Ga2AlBN4 [P-6m2] by DFT (PBEsol) => reciprocal of the direction-averaged inverse hole effective mass 0.479 m_0
Pb5Ge3O8 [I4mm] by DFT-LDA => reciprocal of the direction-averaged inverse hole effective mass 1.367 m_0
Al5P2As3 [I-4m2] by r2SCAN meta-GGA => reciprocal of the direction-averaged inverse hole effective mass 0.336 m_0
K3NaS4O10 [Pm, #6] by r2SCAN meta-GGA (remark: doubtful) => reciprocal of the direction-averaged inverse hole effective mass 8.133 m_0
SbCl5 [P21/c], at 1 GPa by rVV10 => reciprocal of the direction-averaged inverse hole effective mass 2.184 m_0
rhombohedral LaGaO3 [R-3c] by HSE06 hybrid DFT (remark: doubtful) => reciprocal of the direction-averaged inverse hole effective mass 1.250 m_0
CdPO2F [P21/m] by vdW-DF2 (remark: doubtful) => reciprocal of the direction-averaged inverse hole effective mass 1.851 m_0
Sr2SiGeO6 [P4/mmm], 1 + 1 superlattice by DFT (PBEsol) => reciprocal of the direction-averaged inverse hole effective mass 0.899 m_0, G_H 141.7 GPa, Young's modulus (Voigt–Reuss–Hill average) 343.5 GPa, median photon energy of the optical transitions 10.18 eV, Voigt-Reuss-Hill Poisson ratio ν_VRH 0.212, polycrystalline longitudinal elastic wave velocity v_l 8.080 km/s
PbZrO3 [P21/m], -2.4% uniaxial strain along [010] by DFT (PBEsol) (remark: doubtful) => reciprocal of the direction-averaged inverse hole effective mass 2.137 m_0
InGa5ScN7 [R3m] by r2SCAN meta-GGA => reciprocal of the direction-averaged inverse hole effective mass 0.690 m_0
C16H8F6O6S2 [P-1], at 1 GPa by rVV10 (remark: doubtful) => reciprocal of the direction-averaged inverse hole effective mass 2.494 m_0
Sr2Pb2Mg2P2BiSb [Cm, #8] by BLYP => reciprocal of the direction-averaged inverse hole effective mass 0.133 m_0
Rb2AuI [Fm-3m, #225] by LDA (VWN) => reciprocal of the direction-averaged inverse hole effective mass 0.777 m_0
ScHfNO2 [I2_12_12_1, #24] by r2SCAN meta-GGA => reciprocal of the direction-averaged inverse hole effective mass 0.951 m_0
YInV2O8 [I-4] by r2SCAN meta-GGA => reciprocal of the direction-averaged inverse hole effective mass 2.385 m_0
InPCl6 [P312, #149] by r²SCAN+D3(BJ) => reciprocal of the direction-averaged inverse hole effective mass 1.848 m_0